1. Ge2C3 (space group No. 12): GFN1-xTB (tight binding) unit cell volume 226.4 Å³, number of formula units Z 4, volume per atom 11.32 Å³
2. CsPd3Tl5 (space group No. 191): r²SCAN unit cell volume 267.0 Å³, number of atoms in the cell 9
3. Ru3Co (space group No. 71): r²SCAN unit cell volume 107.0 Å³, number of formula units Z 2
4. Ba2SrMgS4 (space group No. 10): HSE06 unit cell volume 219.5 Å³, number of formula units Z 1
5. Cd8Zn3HgS2Se10 (space group No. 1): PBE unit cell volume 661.1 Å³, number of atoms in the cell 24
6. WAl (space group P4/nmm): PBEsol unit cell volume 60.86 Å³, number of atoms in the cell 4
7. MgB2H8 (space group No. 102): PBEsol unit cell volume 184.9 Å³, number of atoms in the cell 22
8. Fe5In3Ge2 (space group Cmcm): r²SCAN unit cell volume (40 atoms) 636.4 Å³, volume per atom 15.91 Å³
9. Ca3Ag2Zn2P4 (space group No. 164): HSE06 unit cell volume 225.1 Å³, number of atoms in the cell 11
10. Hf2V3Rh (space group No. 166): r²SCAN unit cell volume (hexagonal axes, 18 atoms) 290.0 Å³
11. Ba2Au2BiSb (space group No. 187): r2SCAN+rVV10 unit cell volume 188.8 Å³, number of atoms in the cell 6
12. HfSiO4 (space group No. 69): PBE unit cell volume (Z = 8) 1145 Å³, volume per atom 23.86 Å³
13. KMg4Bi3 (space group No. 123): PET-OMat-S (machine-learned potential) unit cell volume (8 atoms) 264.1 Å³
14. A15 V3Sn (space group No. 223): PBEsol unit cell volume (8 atoms) 117.7 Å³
15. Tl3PuSb2Te6 (space group C2/m): r2SCAN+rVV10 unit cell volume (Z = 2) 820.1 Å³, volume per atom 34.17 Å³
16. ScCo5 (space group P6/mmm): MACE-MPA-0 (machine-learned potential) unit cell volume (6 atoms) 78.24 Å³